Computed values

defect stannite In₂HgTe₄
functional: AM05
volume of the unit cell (Z = 2): 492.9 Å³

Hg₅CdS₆ (Pm)
functional: GGA-PBE
volume of the unit cell (12 atoms): 320.9 Å³

Ga₅Hf₃ (Pmmm)
functional: SevenNet-l3i5 (machine-learned potential)
volume of the unit cell: 143.6 Å³
number of atoms in the cell: 8

RhFr₂F₅ (P4/mmm)
functional: r²SCAN
volume of the unit cell (Z = 1): 185.3 Å³
volume per atom: 23.16 Å³

AlTiZrSc (P4/nmm)
functional: r2SCAN+SOC
volume of the unit cell (Z = 2): 157.4 Å³

MnCu2Ga3 (P4/mmm)
functional: GGA-PBEsol
volume of the unit cell: 78.13 Å³
number of atoms in the cell: 6
volume per atom: 13.02 Å³

AgLi (P4/mmm)
functional: GGA-PBEsol
volume of the unit cell (Z = 1): 30.30 Å³

NbMo₃S₄Se₄ (P3m1)
functional: GFN1-xTB (tight binding)
volume of the unit cell: 218.5 Å³
number of formula units Z: 1

NbTa₁₀ (C2/m)
functional: r²SCAN
volume of the unit cell (22 atoms): 397.1 Å³

Y₂Te₂S (Immm)
functional: r2SCAN+rVV10
volume of the unit cell: 308.5 Å³
number of atoms in the cell: 10

Ba2BiSbO6 (Fm-3m)
functional: PET-OMat-S+D3(BJ) (machine-learned potential)
volume of the unit cell: 640.8 Å³
number of atoms in the cell: 40
volume per atom: 16.02 Å³

K₅As₄ (C2/m)
functional: r2SCAN+rVV10
volume of the unit cell (Z = 2): 565.7 Å³